Simulation summary

[r2SCAN] ScTi₃Co₃Pd₉ [R-3m, no. 166]: bulk modulus K = 180 GPa
[rVV10] SbSeCl [P21/m], sheet, 3 layers: surface electron affinity (EA) = 5.2 eV
[r2SCAN] Ba₄PtTi₃O₁₂ [P3m1, no. 156]: volume = 13 A^3/atom
[HSE06 + SOC] fluorite CdF₂ [Fm-3m, no. 225], n-type conduction: (S²σ/τ)_max at T = 300 K = 2.7 ×10¹⁰ W/(m K² s), (S²σ/τ)_max at T = 600 K = 7.6 ×10¹⁰ W/(m K² s), (S²σ/τ)_max at T = 900 K = 14 ×10¹⁰ W/(m K² s)